First-principles data

Crystal; Symmetry; Functional; Total spin moment [μB per formula unit]
B2SO6; I-42m; r2SCAN+rVV10; 0.00
BiF₆OTa; Aem2; r2SCANh; 0.00